DFT results

Formula	Space group	Case	Functional	Remark	Adsorption energy of H by HSE06+D4 [eV]
HfTa3C4	Pm-3m	(100)-oriented surface	the study of adsorption in HSE06+D4 (starting from r2SCAN's structures)	on one of two sides that nearly tie	-0.08